{"compound": "amorphous Si57H30N13 at 2.088 g/cm³", "method": "r2SCAN with HSE06's shift", "remark": "a learned potential made the glass; this method failed a lab check: refractive index", "optical constant n at 633 nm": 3.116}
{"compound": "VOBrCl", "space_group": "C2", "method": "r2SCAN+U+rVV10", "computed energy band gap [eV]": 1.86}
{"compound": "Ni₂Pd₉Pt", "space_group": "P4/mmm", "method": "r2SCAN", "net magnetization [Bohr magnetons per atom]": 0.47}
{"compound": "LiAcPt₂Sn₂", "space_group": "P3̄m1", "method": "r2SCAN", "absorption cross section per unit volume of a small sphere in water from 400 to 700 nm [μm²/μm³]": 24, "absorption cross section per unit volume of a small sphere in water from 700 to 1350 nm [μm²/μm³]": 5.7}